Computed values

When Ba2AuZn3 [Fmmm] is calculated with r2SCAN, the computed band gap including spin-orbit coupling is 0.00 eV.
We ran r2SCAN on monoclinic ordered FeAs0.5P1.5 [Pm, monoclinic] (remark: signs depend on the cell's orientation) and found that its ionic contribution to the electro-optic coefficient r11 is -0.35 pm/V, its ionic contribution to the electro-optic coefficient r21 is -0.46 pm/V, its ionic contribution to the electro-optic coefficient r31 is -0.35 pm/V, its ionic contribution to the electro-optic coefficient r13 is -0.26 pm/V, its ionic contribution to the electro-optic coefficient r33 is -0.26 pm/V and its ionic contribution to the electro-optic coefficient r62 is -0.17 pm/V.
We ran r2SCAN on cubic Laves phase Ni2Zr(100) (non-spin-polarized) and found that its electron work function is 3.89 eV.
When monoclinic PaIn3Pb2Se6 [C2/m, monoclinic] is calculated with r²SCAN+rVV10, the computed direct band gap is 1.02 eV and the computed band gap including spin-orbit coupling is 0.89 eV.
When rhombohedral ZrCuNS [R-3m, rhombohedral] is calculated with r²SCAN shifted to the HSE06 gap, the n_o(589 nm) is 3.05 and the refractive index for 589 nm light polarised parallel to the c-axis is 3.21.
We ran r2SCAN on rhombohedral TiAl3Mg2S8 [R-3m, rhombohedral] and found that its m_h* (ab plane) is 18 mₑ and its effective mass of holes in the c direction is 23 mₑ.
We ran r2SCAN on tetragonal Al2Pd9Ti [P4/mmm, tetragonal] and found that its partial DOS of Ti 3d states at E_F per eV and Ti atom is 0.64, its partial DOS of Pd 4d states at E_F per eV and Pd atom is 0.57 and its partial DOS of Al 3p states at E_F per eV and Al atom is 0.15.
We ran r2SCAN on AuIr(SO4)2 [C2/m] and found that its effective mass of electrons is 0.91 mₑ.
When tetragonal CdCuF4 [I4/mcm, tetragonal] is calculated with r2SCAN (remark: without LO-TO splitting), the ω_max(Γ) is 504 cm^-1.
We ran r²SCAN+rVV10 on RbK2AgBr4 [Cmcm] and found that its V/N is 34.4 A^3/atom.
We ran SevenNet-0 (machine-learned potential) on PtCu15 [P-6m2] and found that its V/N is 12.1 A^3/atom.
When tetragonal chromium antimonate [I-4m2, tetragonal] is calculated with HSE06, the largest magnitude of the magnetisation integrated over one Cr-centred atomic sphere is 2.47 Bohr magnetons.
We ran r2SCAN on trigonal AlIn2P2As [P3m1, trigonal] ((0001) plane strained biaxially by -1.5%) and found that its wavenumber of the lowest-lying optical phonon at the Brillouin zone centre (negative if imaginary) is 50.87 cm^-1, its lattice thermal conductivity at room temperature, averaged over x, y and z is 37.72 W m⁻¹ K⁻¹, its lattice thermal conductivity perpendicular to the c axis at room temperature is 40.40 W m⁻¹ K⁻¹, its c-axis phonon thermal conductivity κ_ph at room temperature is 32.36 W m⁻¹ K⁻¹ and its directionally averaged lattice thermal conductivity at room temperature without isotope scattering is 37.84 W m⁻¹ K⁻¹.
We ran HSE06, corrected for spin-orbit coupling on NaI [Fm-3m] and found that its computed direct band gap is 4.29 eV. Experiment gives NaI (Fm-3m) a band gap of 5.9 eV.
When Hf2ZrNiPd3As4 [Pm] is calculated with r²SCAN + SOC (remark: The undoped crystal's own electrons and holes change the coefficient by 10 μV/K or more up to 10²⁰ per cm³ at 300 K, up to 10²¹ at 600 K and up to 10²¹ at 900 K, and the second set's often at heavier doping and lower temperature too. Those values, of which some even have their sign reversed, hang on the overlap, and on giving electrons and holes the same relaxation time. r2SCAN can close a real gap. HSE06 gives these bands no gap), the thermopower S (undoped, best-conducting direction, 300 K) is -2 μV/K, the thermopower S (undoped, best-conducting direction, 600 K) is 9 μV/K, the thermopower S (undoped, best-conducting direction, 900 K) is 20 μV/K, the undoped Seebeck coefficient along the second-best conducting direction at room temperature is -1 μV/K, the undoped Seebeck coefficient along the second-best conducting direction at 600 K is -2 μV/K and the undoped Seebeck coefficient along the second-best conducting direction at 900 K is -8 μV/K.
When orthorhombic AlAuPd [Cmcm, orthorhombic] is calculated with r2SCAN, the palladium electric field gradient (V_zz) is -2.06 ×10²¹ V/m², the η_Q(Pd) is 0.14, the absolute value of the nuclear quadrupole coupling constant of palladium is 32.9 MHz, the highest NQR transition frequency for Pd is 9.84 MHz, the aluminum electric field gradient (V_zz) is 0.51 ×10²¹ V/m² and the η_Q(Al) is 0.24.
When monoclinic K4H2ClBr [P2/m, monoclinic] (at p = 2 GPa) is calculated with r²SCAN+D3(BJ), the V/N is 24.9 A^3/atom.
When cubic Ir6Sr4O19 [I23, cubic] is calculated with PBEsol, the rigidity modulus is 34 GPa and the Young's modulus E is 92 GPa.
When CoCr2TiO6 [R3] is calculated with r²SCAN+U shifted to the HSE06 gap, the n_o(589 nm) is 2.40 and the refractive index for 589 nm light polarised parallel to the c-axis is 2.35.
We ran r2SCAN on RuIrCuSi [F-43m] and found that its volume-specific absorption cross-section σ_abs/V of a small sphere in H₂O (400–700 nm) is 17 μm²/μm³ and its volume-specific absorption cross-section σ_abs/V of a small sphere in H₂O (700–1350 nm) is 6.2 μm²/μm³.
We ran r²SCAN+rVV10 on monoclinic Nb5Cr3Se20 [Pm, monoclinic] and found that its Bader partial charge averaged over Cr sites is 1.23 e, its Bader partial charge averaged over Nb sites is 1.65 e and its Bader partial charge averaged over Se sites is -0.60 e.
When the Ta 4f core level of monoclinic Ta2Se3 [P21/m, monoclinic] (reference: tantalum, in space group 229) is calculated with r2SCAN, the binding energy relative to the Fermi level is 23.07 eV, the core-level binding energy shift is 1.47 eV, the initial-state shift is 1.57 eV and the final-state contribution to the core-level shift is -0.09 eV.
We ran r²SCAN+rVV10 shifted to the HSE06 gap on HfTe4Cl6 [P-1] and found that its computed onset–gap separation (E_onset − E_gap) is 0.01 eV, its energy at which direct absorption first reaches 10 per micrometre is 1.59 eV, its direct absorption coefficient at 589 nm is 20 per μm and its limiting efficiency of a 0.5-micrometre-thick solar cell based on the direct absorption spectrum is 32.5 %.
We ran HSE06 on monoclinic TaTmSr2O6 [P21/c, monoclinic] and found that its heat of formation is -3.32 eV/atom.